DFT results

TiAu₄Al (space group No. 12) by r2SCAN meta-GGA => bulk modulus 159 GPa